Compound  Space group  Method  Result
ZnPb2O3  P-3m1  SevenNet-0+D3(BJ) (machine-learned potential)  volume of the conventional unit cell (Z = 1) 88.01 Å³
Al4PtRh3  Pmmm  r2SCAN+D3(BJ)+SOC  unit-cell volume 106.5 Å³; number of formula units Z 1; volume per atom 13.32 Å³
Zn2Mg3Se2Te3  R3m  BLYP  conventional cell volume (hexagonal axes) 951.8 Å³; number of formula units Z 3
Sc4PSe3  I4/mmm  SevenNet-0 (machine-learned potential)  volume of the unit cell (Z = 2) 323.9 Å³
InGa2P2As  Pmm2  r2SCAN  cell volume V (Z = 2) 273.8 Å³
CaO2  Fm-3m  PBEsol  unit cell volume (Z = 4) 160.4 Å³; volume per atom 13.37 Å³
GeSiO4  Cmmm  PET-OMAD-S+D3(BJ) (machine-learned potential)  cell volume 102.1 Å³; number of atoms in the cell 12
MoNbVP3  R3  PBEsol  unit cell volume (hexagonal axes, 18 atoms) 256.5 Å³
NpEu2SrO6  C2/m  r2SCAN  cell volume (Z = 2) 322.0 Å³
MgO2H2  Cmc2_1  r2SCAN+U+rVV10  volume of the unit cell (20 atoms) 152.8 Å³
AlYScN3  P3m1  r2SCAN  unit cell volume (6 atoms) 85.88 Å³
Co2VTiSi2  Pmn2_1  r2SCAN  unit-cell volume (Z = 2) 147.0 Å³
defect chalcopyrite Ga2CdS4  -  r2SCAN  conventional cell volume (Z = 2) 319.8 Å³; volume per atom 22.84 Å³
Sn  Cmcm  revTPSS  conventional cell volume 911.9 Å³; number of atoms in the cell 24
Zn3Mg2Ca  P4/mmm  HSE06  unit cell volume 121.6 Å³; number of atoms in the cell 6
Sn2Ca3Sr  Pmc2_1  r2SCAN  volume of the unit cell 402.7 Å³; number of formula units Z 2
Al2PtRu  P4/mmm  LDA  unit cell volume (Z = 1) 53.09 Å³
NaCdPb  P-62m  r2SCAN  unit cell volume (Z = 3) 235.5 Å³
ZrPd2CoO6  C2/c  r2SCAN+U  unit cell volume 918.4 Å³; number of formula units Z 8; volume per atom 11.48 Å³
Al2Au2Sr  P4/nmm  r2SCAN  conventional cell volume 212.3 Å³; number of atoms in the cell 10
SnIn4Sr  P6/mmm  r2SCAN  conventional cell volume 167.0 Å³; number of formula units Z 1
TiZrHfTe6  P3m1  rVV10  unit cell volume (9 atoms) 271.5 Å³; volume per atom 30.17 Å³
Mn4SrO8  R-3m  PBE+U  unit-cell volume (hexagonal axes, 39 atoms) 561.6 Å³
ilmenite-type MnNaCl3  -  HSE06  volume of the unit cell (hexagonal axes, Z = 6) 713.1 Å³; volume per atom 23.77 Å³